Computed values

C54-titanium disilicide, +2% (010) biaxial strain, out-of-plane dimension fixed; r²SCAN; e-ph coupling constant 0.323; electron mean free path λ (300 K) 10.54 nm
Zr2CuB2 (Cmmm), cell parameters taken from Ti2CuB2; r²SCAN; e-ph coupling constant 0.320; electron mean free path λ (300 K) 9.532 nm